Calculated properties

compound  symmetry  case  method  isomer shift against EuF3 (Eu) [mm/s]  quadrupole coupling (Eu) [mm/s]  field gradient Vzz (Eu) [×10²¹ V/m²]  field gradient's asymmetry (Eu)
EuSnTeO6  P312  151Eu Mössbauer spectrum  r2SCAN  -10.6  -7.02  -5.58  0.08